[RPBE] C15 Laves phase CeIr₂: unit cell volume (Z = 8) = 450.2 Å³
[PET-OMat-S (machine-learned potential)] Zr₂AgNi [P4/mmm]: unit cell volume (4 atoms) = 72.84 Å³, volume per atom = 18.21 Å³